DFT results

LiMnTiI6 (P312) by r2SCAN+U+rVV10 → atomic volume 34 Å³ per atom
KMn₄AsTe₃ (I4mm, No. 107) by r2SCAN+rVV10 → atomic volume 27 Å³ per atom